Task: estimate the r2SCAN+rVV10 result for BaCdSbF (space group P4/nmm, no. 129).
Answer: unit cell volume (8 atoms) 204.0 Å³

Q: What does MACE-MPA-0+D3(BJ) (machine-learned potential) give for SiGeBi2Te6 (space group P31m, no. 157)?
A: The unit cell volume (10 atoms) is 320.7 Å³.

Task: estimate the DFT-PBE result for Sn2TaS2 (space group R3m, no. 160).
Answer: unit cell volume (hexagonal axes) 341.7 Å³ and number of atoms in the cell 15

Task: estimate the DFT (r2SCAN) result for BaSrHf2O6 (space group Cmmm, no. 65).
Answer: unit cell volume 282.1 Å³ and number of formula units Z 2

Task: estimate the DFT (r2SCAN) result for MgGeSe2 (space group P-3m1, no. 164).
Answer: unit cell volume 87.88 Å³ and number of formula units Z 1

Q: What does DFT (r2SCAN) give for Cs5Rb3Te4 (space group Pm)?
A: The unit cell volume is 611.0 Å³ and the number of formula units Z is 1.

Task: estimate the rev-vdW-DF2 result for Pb2Sn2HgTe5 (space group Cm, no. 8).
Answer: unit cell volume 692.2 Å³ and number of atoms in the cell 20

Task: estimate the SCAN+rVV10 result for germanium antimonide (space group Fm-3m, no. 225).
Answer: unit cell volume 189.1 Å³ and number of atoms in the cell 8

Q: What does DFT (r2SCAN) give for Pb2MgUO6 (space group P21/c, no. 14)?
A: The unit cell volume (20 atoms) is 282.4 Å³.

Q: What does MACE-MPA-0 (machine-learned potential) give for SnOS (space group P213, no. 198)?
A: The unit cell volume is 191.6 Å³ and the number of formula units Z is 4.

Q: What does DFT (r2SCAN) give for Rh2SnP (space group Pmmn, no. 59)?
A: The unit cell volume is 131.3 Å³, the number of atoms in the cell is 8 and the volume per atom is 16.41 Å³.

Q: What does DFT (LDA) give for GaScIn2N4 (space group Cm)?
A: The unit cell volume is 180.6 Å³ and the number of atoms in the cell is 16.

Task: estimate the DFT-PBEsol result for SrPdMnSi2 (space group F222).
Answer: unit cell volume 352.8 Å³ and number of formula units Z 4

Q: What does r2SCAN+rVV10 give for Rb3Cu2Ge2Cl13 (space group Cm, no. 8)?
A: The unit cell volume is 989.2 Å³ and the number of formula units Z is 2.

Task: estimate the r2SCAN+rVV10 result for Rb4NaVWO4F8 (space group Pmm2, no. 25).
Answer: unit cell volume (19 atoms) 301.7 Å³ and volume per atom 15.88 Å³

Task: estimate the DFT (r2SCAN) result for Sr3Mg3CuTl2 (space group P-62m).
Answer: unit cell volume 263.4 Å³, number of formula units Z 1 and volume per atom 29.27 Å³